compound & space group & system & method & remark & result \\
\hline
Ca3Mg2Cu4 & C2/m & - & r²SCAN & - & reflectance (λ = 450 nm) 65 %; reflectance (λ = 550 nm) 75 %; reflectance (λ = 633 nm) 76 %; reflectance (λ = 650 nm) 76 % \\
ordered Ga₀.₂Al₀.₈P & Imm2 & phosphorus monovacancy, site 2b at 0 0.5 0.75 & r2SCAN with HSE06 band edges & further charges may be stable & ZPL energy for hole capture by the -1 charge state 1.61 eV; E_rel (h⁺ capture at q = -1) 0.46 eV; mean energy of the phonons coupled to hole capture by a centre of charge -1 23 meV; S (Huang–Rhys, lower bound) for h⁺ capture at q = -1 20.5; classical hole capture barrier (q = -1) 0.71 eV; vertical emission energy for radiative hole capture by the -1 state 1.15 eV \\
MgTe & R3̄m & - & r2SCAN+rVV10 & - & vibrational Helmholtz free energy at 50 K 28 meV per atom; vibrational Helmholtz free energy at 100 K 23 meV per atom; vibrational Helmholtz free energy at 200 K -1 meV per atom; vibrational Helmholtz free energy at 298 K -35 meV per atom; vibrational Helmholtz free energy at 600 K -182 meV per atom; vibrational Helmholtz free energy at 1000 K -437 meV per atom \\
InSiO3 & P-31m & -2% uniaxial strain along [1-100] & LDA & - & electron effective mass m* 0.32 m0 \\